Calculated properties

According to r²SCAN, Pd4PtZn5 in P4/mmm has an energy above hull of 3 meV/atom, a cohesive energy of 3.55 eV/atom, a states at Fermi level of 0.20 per eV per atom, an unenhanced Sommerfeld coefficient of 4.7 mJ/(mol K²), a density of 11.27 g/cm³ and a formation energy with spin-orbit coupling of -0.596 eV/atom.
According to r2SCAN+rVV10, RhPtBi4 in P21/c has an energy above hull of 51 meV/atom, a cohesive energy of 3.89 eV/atom, a states at Fermi level of 0.65 per eV per atom, an unenhanced Sommerfeld coefficient of 9.24 mJ/(mol K²), a density of 12.63 g/cm³ and a formation energy with spin-orbit coupling of -0.147 eV/atom.
At the r2SCAN+rVV10 level, LaZrSe3 in Cmcm shows an energy above hull of 48 meV/atom, a cohesive energy of 5.62 eV/atom, a states at Fermi level of 0.34 per eV per atom, an unenhanced Sommerfeld coefficient of 4.00 mJ/(mol K²) and a density of 6.22 g/cm³.
According to r²SCAN, CoPt6Ga in P4/mmm has an energy above hull of 23 meV/atom, a cohesive energy of 5.49 eV/atom, a states at Fermi level of 0.76 per eV per atom, an unenhanced Sommerfeld coefficient of 14.32 mJ/(mol K²), a density of 18.3 g/cm³ and a formation energy with spin-orbit coupling of -0.259 eV/atom.
At the r²SCAN level, Ca3CuZn2 in Pnma shows an energy above hull of 7 meV/atom, a cohesive energy of 2.38 eV/atom, a states at Fermi level of 0.65 per eV per atom, an unenhanced Sommerfeld coefficient of 9.24 mJ/(mol K²) and a density of 3.38 g/cm³.
At the r²SCAN level, Dy12Re5C15 in P-62m (remark: 4f levels left out) shows an energy above hull of 11 meV/atom, a states at Fermi level of 0.29 per eV per atom, an unenhanced Sommerfeld coefficient of 21.8 mJ/(mol K²), a density of 10.09 g/cm³ and a formation energy with spin-orbit coupling of -0.516 eV/atom.
According to r²SCAN, Pd5Ag6 in C2/m has an energy above hull of 81 meV/atom, a cohesive energy of 3.42 eV/atom, a states at Fermi level of 0.35 per eV per atom, an unenhanced Sommerfeld coefficient of 9.0 mJ/(mol K²) and a density of 10.65 g/cm³.
According to r²SCAN, YPd6Cu in P4/mmm has an energy above hull of 38 meV/atom, a cohesive energy of 4.52 eV/atom, a states at Fermi level of 0.89 per eV per atom, an unenhanced Sommerfeld coefficient of 16.88 mJ/(mol K²) and a density of 10.44 g/cm³.
At the r²SCAN level, HfV6Ga6 in Immm shows an energy above hull of 91 meV/atom, a cohesive energy of 4.23 eV/atom, a states at Fermi level of 0.55 per eV per atom, an unenhanced Sommerfeld coefficient of 16.9 mJ/(mol K²), a density of 7.44 g/cm³ and a formation energy with spin-orbit coupling of -0.278 eV/atom.
According to r²SCAN, MnNi5 in Amm2 has an energy above hull of 87 meV/atom, a cohesive energy of 4.46 eV/atom, a states at Fermi level of 0.89 per eV per atom, an unenhanced Sommerfeld coefficient of 12.54 mJ/(mol K²) and a density of 8.74 g/cm³.
According to r²SCAN, Mn2Fe3Ge in I41/amd has an energy above hull of 85 meV/atom, a cohesive energy of 4.07 eV/atom, a states at Fermi level of 0.52 per eV per atom, an unenhanced Sommerfeld coefficient of 7.32 mJ/(mol K²) and a density of 7.84 g/cm³.
According to r²SCAN, Zr4Ru5Al in P4/mmm has an energy above hull of 21 meV/atom, a cohesive energy of 6.51 eV/atom, a states at Fermi level of 0.23 per eV per atom, an unenhanced Sommerfeld coefficient of 5.5 mJ/(mol K²) and a density of 9.00 g/cm³.